Task: estimate the r2SCAN+rVV10 result for C8H4N2 (space group Pmn21).
Answer: hole mass along the b-axis 1.3 m_0, m_h* (∥ a) 10 m_0 and m_h* along c 13 m_0

Task: estimate the r2SCAN result for Hf3FeAl3Ge2 (space group P-62m, #189).
Answer: V_zz(Hf) -10.7 ×10²¹ V/m², EFG asymmetry parameter η at the Hf site 0.21, Hf NQCC (absolute value) 872 MHz, max. NQR freq. (Hf) 186 MHz, V_zz(Fe) -0.15 ×10²¹ V/m² and EFG asymmetry parameter η at the Fe site 0.00

Q: What does PBEsol give for In2C3N6 (space group R-3c, #167)?
A: The mean electronic dielectric constant ε_∞ is 4.175, the isotropically averaged refractive index n(λ → ∞) is 2.043 and the refractive index difference n_e − n_o is 0.644.

Q: What does r2SCAN give for Ti2Pd2Au (space group Cmcm, #63)?
A: The Ti 3d PDOS at E_F (states/eV/Ti atom) is 1.19, the Pd 4d PDOS at E_F (states/eV/Pd atom) is 0.13 and the Au 5d PDOS at E_F (states/eV/Au atom) is 0.20.

Q: What does a dielectric-dependent hybrid + SOC give for the SrTi0.25Ge0.75O3–La0.5Y0.5ScO3 heterointerface, pseudomorphic on SrTiO3(001)?
A: The ΔE_v (SrTi0.25Ge0.75O3 relative to La0.5Y0.5ScO3) is 0.012 eV, the calculated band gap E_g of SrTi0.25Ge0.75O3 is 4.123 eV and the calculated band gap E_g of La0.5Y0.5ScO3 is 6.366 eV.

Q: What does r2SCAN+rVV10 give for Fe9AlGa2 (space group P-3m1, #164)?
A: The density of electronic states g(E) within roughly 0.4 eV on either side of the Fermi level is 0.441 states/eV per atom, the spin polarisation of the electronic states near the Fermi level is -46.14 %, the highest spin moment of any atom is 2.572 Bohr magnetons and the excess enthalpy over a mechanical mixture of Pm-3m Fe3Ga and Pm-3m Fe3Al is 1.477 meV per atom.

Task: estimate the r2SCAN result for Ag2FeGeS4 (space group I-4).
Answer: first-order pressure coefficient of the electronic gap 4.5 meV/GPa, calculated band gap volume deformation potential -0.29 eV, calculated direct band gap deformation potential ∂E_g,dir/∂ln V -0.33 eV, logarithmic volume derivative of the magnetic moment 0.13 and modulus of hydrostatic compression 65.1 GPa

Task: estimate the r2SCAN result for Ti3Co2In3 (space group P-62m).
Answer: density of electronic states g(E) within roughly 0.2 eV on either side of the Fermi level 0.488 states/eV per atom

Task: estimate the HSE06 with spin-orbit coupling where it matters, averaged at 300 K, over all directions result for Tl2BaTe2 (space group R-3m, #166).
Answer: average hole effective mass (HSE06) 0.31 m_0

Q: What does r2SCAN give for ScIn3S6 (space group R3, #146)?
A: The r2SCAN high-frequency relative permittivity is 7.72.

Q: What does r2SCAN+rVV10 with HSE06 band edges give for the cubic Ca3SnO(110)/cubic Ge(110) heterojunction?
A: The ΔE_v (Ca3SnO relative to Ge) is 0.356 eV and the ΔE_c (Ca3SnO relative to Ge) is -0.0745 eV.

Task: estimate the r2SCAN+rVV10 result for C17H16Br2N2O2Zn (space group P-1, #2).
Answer: V_zz(Zn) 4.93 ×10²¹ V/m², EFG asymmetry parameter η at the Zn site 0.48, Zn NQCC (absolute value) 14.5 MHz and max. NQR freq. (Zn) 4.19 MHz

Task: estimate the r2SCAN+rVV10 result for a tetragonal Ba3In2O6(001)/orthorhombic PbZrO3(001) junction.
Answer: ideal work of separation (W_sep) 2.68 J m-2, minimum interfacial distance 2.08 Å and potential step due to the interface dipole -1.02 eV

Task: estimate the LDA result for a (001)-oriented TaIr2 surface (space group Pnma, #62).
Answer: work function 4.35 eV

Task: estimate the r2SCAN result for ScWMo (space group Imma, #74).
Answer: imaginary part of the interband dielectric function at 3 eV 15 and imaginary part of the interband dielectric function at 5 eV 12

Task: estimate the r2SCAN result for Ca4Pd3 (space group C2/m, #12).
Answer: volume-normalised absorption cross-section of a small spherical particle in water over 400–700 nm 39 μm²/μm³ and volume-normalised absorption cross-section of a small spherical particle in water over 700–1350 nm 7.2 μm²/μm³

Q: What does r2SCAN+D3(BJ) give for NaLi3Cl2I2 (space group C2, #5) (remark: doubtful: it includes the strain energy of another functional's geometry)?
A: The excess enthalpy over a mechanical mixture of I-42d Li2ClI and I-42d Na2ClI is 0.147 meV per atom.

Task: estimate the r2SCAN result for Zr3Ni2RhZn3 (space group P-62m, #189).
Answer: cell volume per atom 15.8 Å3/atom

Q: What does HSE06 give for Sr2CaAsN (space group P4/mmm, #123)?
A: The calculated minimum direct energy gap is 0.94 eV and the calculated band gap in the presence of spin-orbit coupling is 0.92 eV.

Q: What does r2SCAN+D3(BJ)-ATM give for a Si dopant on a Sn site in VPd9Sn2 (space group P4/mmm, #123) (1-in-4 replacement)?
A: The substitution energy E_sub is 0.65 eV.

Q: What does LDA give for MgCdTe2 (space group P-4m2, #115)?
A: The calculated E_g (direct) is 1.222 eV.

Task: estimate the r2SCAN+U result for α-MnSO4 (evaluated at temperature T = 300 K).
Answer: intragrain lattice thermal conductivity along a for a grain size of 100 nm 4.1 W m-1 K-1, intragranular κ_lat along the b axis (grain size 100 nm) 2.4 W m-1 K-1 and grain-interior phonon thermal conductivity parallel to c at 100 nm grain size 3.0 W m-1 K-1

Q: What does r2SCAN give for Li2SnP6O18 (space group P1, #1)?
A: The energy above hull (E_hull) is 33 meV per atom, the cohesive energy is 5.14 eV atom⁻¹, the theoretical density is 2.81 g/cm3 and the heat of formation with spin-orbit effects included is -2.254 eV atom⁻¹.

Task: estimate the r2SCAN + SOC result for electrons in KSrAsO4·8H2O (space group I41md).
Answer: peak τ-scaled power factor σS²/τ at room temperature 3.0 ×10¹⁰ W/(m K² s), peak τ-scaled power factor σS²/τ at 600 K 8.6 ×10¹⁰ W/(m K² s) and peak τ-scaled power factor σS²/τ at 900 K 15 ×10¹⁰ W/(m K² s)